Calculated properties

When Cs2AgZn(SCN)5 in Pmn21 is calculated with r2SCAN+rVV10, the bulk modulus is 17 GPa.
When La2Ni4Sb3P in P-4m2 is calculated with r2SCAN meta-GGA, the mean Bader charge (La) is 1.55 e, the mean Bader charge (Ni) is -0.31 e, the mean Bader charge (Sb) is -0.37 e and the mean Bader charge (P) is -0.73 e.